- Sc5NbN6 (C2/m): DFT-r2SCAN C$_{abs}$/V of a small sphere in water (400–700 nm) 12 μm²/μm³, C$_{abs}$/V of a small sphere in water (700–1350 nm) 27 μm²/μm³